Task: estimate the r2SCAN + SOC result for Ba2GeP2 in P21/c (remark: The undoped crystal's own electrons and holes change the coefficient by 10 μV/K or more up to 10¹⁸ per cm³ at 600 K and up to 10¹⁹ at 900 K, and the second set's often at heavier doping and lower temperature too. Those values, of which some even have their sign reversed, hang on the gap, and on giving electrons and holes the same relaxation time. r2SCAN usually makes a gap too narrow. HSE06 gives these bands a gap of 0.94 eV).
Answer: relaxation-time-normalized electrical conductivity of the undoped crystal at 600 K 0.010 ×10¹⁸ per Ω m s and relaxation-time-normalized electrical conductivity of the undoped crystal at 900 K 0.17 ×10¹⁸ per Ω m s

Q: What does r2SCAN+rVV10 give for La2NI2F in Ibam?
A: The lanthanum 5d occupation number per atom is 1.5, the band center ε_5d − E_VBM of occupied La states is -2.66 eV, the lanthanum 4f occupation number per atom is 0.2, the band center ε_4f − E_VBM of occupied La states is -1.19 eV, the nitrogen 2p occupation number per atom is 3.8 and the band center ε_2p − E_VBM of occupied N states is -0.87 eV.

Task: estimate the r2SCAN+rVV10 result for Cl₆PuRbSr in P-31c.
Answer: electron effective mass mn* (density of states) 18 mₑ, conduction-band effective DOS at 300 K 1.9e+21 cm⁻³, CB1–CB2 separation within the CBM spin channel 0.00 eV, energy separation to the opposite-spin conduction band minimum 1.65 eV, hole density-of-states effective mass 24 mₑ and hole effective density of states (Nv) at 300 K 2.9e+21 cm⁻³

Q: What does r2SCAN+rVV10 give for a-Te-Ge (13 at.% Ge, balance Te) (remark: a learned potential made the glass)?
A: The mass per unit volume is 5.572 g cm⁻³, the elastic modulus is 19.817 GPa, the average coordination number is 2.433, the mean nearest-neighbour bond distance is 2.757 Å and the formation energy per atom (E_form) is 0.096 eV per atom.

Q: What does r2SCAN give for TiVCo2Sb2 in I-42d?
A: The E_form is -0.41 eV per atom.

Task: estimate the HSE06 result for Ni₃Rh (100) in I4/mmm (film thickness 5.3 Å) (remark: doubtful: the cells may be in different spin or electronic states, so their differences needn't come from the stated change).
Answer: electronic density of states near the Fermi level (within about 0.2 eV) 0.231 states/eV per atom, spin polarisation near the Fermi level -2.36 % and max. atomic spin moment ms 1.102 Bohr magnetons

Q: What does r2SCAN give for C₂MoTi in R-3m?
A: The Re(ε) at 633 nm is 1.0 and the absorptive part ε2 of the complex permittivity for 633 nm light is 14.

Q: What does r2SCAN give for Y5PtS4 in I4/mmm?
A: The interband ε2 at 0.5 eV is 63, the interband ε2 at 0.75 eV is 37, the interband ε2 at 1 eV is 19, the interband ε2 at 1.25 eV is 11, the interband ε2 at 1.5 eV is 7.1 and the interband ε2 at 2 eV is 4.2.

Task: estimate the LDA result for rock-salt InP in Fm-3m.
Answer: electronic density of states near the Fermi level (within about 0.4 eV) 0.507 states/eV per atom

Q: What does r2SCAN give for GdO₇SbScY in Imma?
A: The electron effective mass along c is 0.56 mₑ, the effective mass of electrons along the crystallographic a axis is 0.62 mₑ and the b-axis electron effective mass is 0.65 mₑ.

Task: estimate the PBE+D3 result for β-CrK₂O₄.
Answer: total (electronic + ionic) dielectric constant 7.9
As measured, it has a static permittivity of 7.3 (293 K).

Q: What does r2SCAN+rVV10 give for MnPt in R-3m (remark: not the ground state; doubtful)?
A: The electronic density of states near the Fermi level (within about 0.2 eV) is 1.220 states/eV per atom and the Fermi-surface average of vF is 3.422 10⁵ m/s.

Q: What does r2SCAN give for In₂LaPd₄Y in P-6m2 (remark: metallic, and in good metals electrons carry most of the heat)?
A: The bulk/shear modulus ratio is 2.98, the vl is 4.05 km/s, the shear sound velocity is 1.95 km/s, the average sound velocity is 2.19 km/s, the Debye temperature (ΘD) is 236 K and the κ_min is 0.58 W/(m·K).

Task: estimate the r2SCAN result for AgSc₂ in I4/mmm.
Answer: scandium 3d occupation number per atom 1.9, occupied Sc 3d band center relative to the Fermi level -1.20 eV, silver 4d occupation number per atom 9.7 and occupied Ag 4d band center relative to the Fermi level -5.30 eV

Task: estimate the PBEsol result for GaGeV₄ in P4/mmm (-2% isotropic strain within the (001) plane).
Answer: lowest zone-centre optic mode frequency (negative when imaginary) 140.5 cm^-1

Q: What does r2SCAN give for NbO(AsO4) in P4/n (at 600 K)?
A: The 50% quantile of the κL-weighted phonon frequency distribution is 73 cm^-1 and the 90% quantile of the κL-weighted phonon frequency distribution is 279 cm^-1.

Q: What does r2SCAN give for B₅NdO₁₀Zn in P2₁/c?
A: The first-neighbor distance r(B–O) is 1.34 Å, the first-neighbor distance r(Zn–O) is 2.04 Å and the first-neighbor distance r(Nd–O) is 2.34 Å.

Q: What does r2SCAN give for IrTe₆Ti₃ in R-3?
A: The electric field gradient Vzz at Te is 22.7 ×10²¹ V/m² and the ηQ(Te) is 0.07.

Task: estimate the r2SCAN+rVV10 result for CsCuS₃Te (111) in P2₁3.
Answer: surface energy γ 0.30 J m⁻²

Q: What does SevenNet-l3i5 (machine-learned potential) give for CuHfRh₂ in Fm-3m?
A: The lowest zone-centre optic mode frequency (negative when imaginary) is 104.0 cm^-1.

Task: estimate the r2SCAN with HSE06 band edges result for a PdGe/SiGe(001) Schottky contact.
Answer: electron injection barrier 0.88 eV and hole injection barrier 0.16 eV

Task: estimate the r2SCAN result for Al₂Mg₅ in Ibam.
Answer: product of resistivity and electron mean free path along the least favourable axis 16.0 ×10⁻¹⁶ Ω m²

Task: estimate the r2SCAN result for GaMgOP in Pca2₁.
Answer: lowest zone-centre optic mode frequency (negative when imaginary) 94.28 cm^-1, ε∞ (isotropic average) 6.292 and n∞ (orientational average) 2.508

Task: estimate the r2SCAN result for a TaRu/AlN(0001) Schottky contact.
Answer: interfacial energy per unit area (γ_int) 2.03 J m⁻²

Q: What does r2SCAN give for BLi in P6₃/mmc?
A: The density of states at the Fermi level is 0.17 per eV per atom.

Task: estimate the r2SCAN with HSE06 band edges result for Li in an interstitial position in DyPS₄ in I4₁/acd (in the growth environment that most promotes this defect) (remark: further charges may be stable).
Answer: E_f(q = +1, EF = E_VBM) -1.08 eV

Q: What does TM give for NiCuIn4 in P4/mmm?
A: The electronic density of states near the Fermi level (within about 0.2 eV) is 0.345 states/eV per atom.

Q: What does HSE06 give for the (001) surface of Ba2Cu2ThS5 in C2/m (ending in half a plane of S over BaS, from the bulk band edges)?
A: The surface ionization potential (IP) is 6.40 eV.

Task: estimate the r2SCAN+rVV10 result for K3OBr in P4/mbm.
Answer: electron effective mass mn* (density of states) 0.39 mₑ, conduction-band effective DOS at 300 K 6.1e+18 cm⁻³, energy difference between the first and second conduction bands 1.52 eV, effective mass (holes) 1.9 mₑ, hole density-of-states effective mass 5.5 mₑ and hole effective density of states (Nv) at 300 K 3.3e+20 cm⁻³

Q: What does r2SCAN give for ordered Hf₀.₅Zr₀.₅ in C2/m?
A: The lightness in the CIE L*a*b* color space is 83, the CIELAB red-green coordinate a* is -3, the CIELAB b* is 2 and the CIELAB chroma C* is 3.

Q: What does r2SCAN with HSE06 band edges give for a Sb-on-Ge substitution in GeP₄SiZn₂ in I-4?
A: The (+1/0) CTL above the VBM is 1.51 eV, the (+1/0) CTL below the CBM is 0.37 eV, the (0/-1) CTL above the VBM is 1.81 eV and the (0/-1) CTL below the CBM is 0.07 eV.

Q: What does r2SCAN give for CaCs₂F₄ in I4/mmm?
A: The in-plane (ab) hole effective mass is 3.3 mₑ and the effective hole mass along the crystallographic c axis is 18 mₑ.